Simulation summary

compound & space group & case & theory & smallest direct quasiparticle gap from G0W0 on top of r2SCAN [eV] & difference between the direct and fundamental band gaps (G0W0 from r2SCAN) [eV] \\
\hline
Mo$_4$Cs$_2$O$_{13}$ & P$\bar{1}$ & start: r²SCAN & G₀W₀@r²SCAN & 5.41 & 0.01 \\